Simulation summary

compound & symmetry & theory & remark & result \\
\hline
intermetallic Mg12Ni2Sn3 & I4/mmm, tetragonal & DFT-r2SCAN & - & total magnetic moment per formula unit 0.00 μB \\
K2VFCl4 & P4/mmm, tetragonal & rSCAN & other calculations of this phase find no net moment & magnetic moment 2.0 μB/formula unit \\
intermetallic Fe7Pd & R-3m, rhombohedral & DFT-PBEsol & another spin order may be lower & total spin moment 18.15 μB/formula unit \\
intermetallic NiFe & C2/m, monoclinic & vdW-DF-C09 & - & net moment 3.26 μB per formula unit \\
VO2Cl & P4/n & r2SCAN+rVV10 & - & magnetic moment 0.00 μB per formula unit \\
Fe2F7 (iron fluoride) & Imma, orthorhombic & PBE+U & - & net magnetic moment 1.00 μB/formula unit \\
YCuMn3O8 (yttrium copper manganese oxide) & P3m1, trigonal & PBE+U & another spin order may be lower & net moment per formula unit 9.00 μB \\
Np2BrCl8 & C2/m, monoclinic & r2SCAN+rVV10 & - & net moment 5.00 μB per formula unit \\
SrAgNbO4 (strontium silver niobium oxide) & Pmc21, orthorhombic & DFT-r2SCAN & - & net magnetic moment 0.00 μB per formula unit \\
intermetallic Sc2MnRh3 & P-3m1, trigonal & SCAN & - & net moment per formula unit 4.65 μB \\
corundum-type vanadium trioxide & R-3c, rhombohedral & DFT-HSE06 & in its own antiferromagnetic order & net magnetic moment per formula unit 0.00 μB \\
intermetallic NaEuSnBi & Amm2, orthorhombic & DFT-r2SCAN & - & net magnetic moment 0.00 μB/formula unit \\
CuNiPtS3 (copper nickel platinum sulfide) & P-4m2, tetragonal & DFT-r2SCAN & - & magnetic moment 0.00 μB/formula unit \\
MnTiF6 (manganese(II) hexafluorotitanate) & R-3, rhombohedral & PBEsol+SOC & other calculations of this phase find no net moment & total spin moment 5.00 μB/formula unit \\
PdNi3 & Pmmm & revTPSS & another spin order may be lower & total magnetic moment per formula unit 2.4 μB \\
Rb3Lu2Br9 (rubidium lutetium bromide) & P-3m1, trigonal & DFT-PBE & - & total magnetic moment per formula unit 0.00 μB \\
Cr3Co3Bi2 & P-6m2 & DFT (LDA) & another spin order may be lower & magnetic moment per formula unit 3.18 μB \\
Ir3AsS4 & Cc, monoclinic & DFT-r2SCAN & - & net magnetic moment 0.00 μB per formula unit \\
MnFeCoPd & P4mm & LDA (VWN) & another spin order may be lower & net magnetic moment per formula unit 6.53 μB \\
Nb4Pb2C3 (niobium lead carbide) & R-3m, rhombohedral & DFT-r2SCAN & - & magnetic moment 0.00 μB/formula unit \\
NiHfCl6 & P-31c & r2SCAN+U+rVV10 & - & net moment 0.00 μB per formula unit \\
Cs2Ba3SiCl4 & Immm & HSEsol & - & total spin moment 0.00 μB per formula unit \\
Ba4Sn11NbO16 (barium tin niobium oxide) & Pm, monoclinic & DFT-r2SCAN & - & magnetic moment per formula unit 0.00 μB \\
RbCeS2 & R-3m & mTASK & - & total spin moment 1.00 μB/formula unit \\
MgHfV2O6 (magnesium hafnium vanadium oxide) & P1, triclinic & r2SCAN+U & - & magnetic moment 0.00 μB/formula unit \\
intermetallic NiPt2Cu3 & Pmmm, orthorhombic & DFT (LDA) & another spin order may be lower & net moment 0.81 μB per formula unit \\
Zn13AlO14 (zinc aluminum oxide) & P3, trigonal & DFT-r2SCAN & - & magnetic moment per formula unit 0.00 μB \\
Cu2MnGeSe3Te & Cm & LAK & another spin order may be lower & total magnetic moment 5.00 μB per formula unit \\
antiperovskite Fe3PtN & - & DFT (LDA) & - & magnetic moment 8.05 μB/formula unit \\
VO2F (vanadium dioxide fluoride) & C2, monoclinic & DFT-r2SCAN & - & magnetic moment 0.00 μB per formula unit \\
NbCoGa2 & P4/mmm & DFT-r2SCAN & other calculations of this phase find no net moment & net moment per formula unit 0.70 μB \\
Co3GeSe5 & P2/m, monoclinic & DFT-r2SCAN & - & total magnetic moment 1.09 μB/formula unit \\